DFT results

| Compound | Symmetry | Theory | Elastic stiffness constant C11 [GPa] | Elastic stiffness constant C12 [GPa] | Elastic stiffness constant C13 [GPa] | Elastic stiffness constant C22 [GPa] | Elastic stiffness constant C23 [GPa] | Elastic stiffness constant C33 [GPa] |
|---|---|---|---|---|---|---|---|---|
| BiGaO3 | P21/c | r²SCAN | 169 | 49.1 | 40.6 | 163 | 18.0 | 52.8 |